DFT results

[PET-MAD, anharmonic (SCPH) (on a structure that the potential relaxed and DFT didn't)] Ni6Be3Si [P4/mmm], temperature: 700: S_vib (700 K, SCPH, MLIP) = 403 J/(mol K), lowest temperature of dynamical stability from SCPH with an MLIP = 0.0 K